DFT results

AgCuS4 (space group P2/m); r2SCANh; cell volume V (6 atoms): 108.9 Å³
AcO (space group P-3m1); r2SCAN+rVV10; cell volume V (12 atoms): 277.3 Å³
ZrSnTe4 (space group P-3m1); LDA; cell volume V: 174.6 Å³; number of atoms in the cell: 6
GdIr3Pt2 (space group P6/mmm); PBEsol+U; cell volume V: 103.8 Å³; number of formula units Z: 1
LiPtGa2 (space group Fm-3m); GGA-PBEsol; cell volume V: 227.6 Å³; number of atoms in the cell: 16; volume per atom: 14.22 Å³
MgBe2N2 (space group P-3m1); r2SCAN+rVV10; cell volume V: 37.70 Å³; number of formula units Z: 1
Tl3NbO4 (space group I-43m); r²SCAN; cell volume V (Z = 2): 322.6 Å³
Ni3InGe2 (space group P6/mmm); r²SCAN; cell volume V: 88.26 Å³; number of atoms in the cell: 6; volume per atom: 14.71 Å³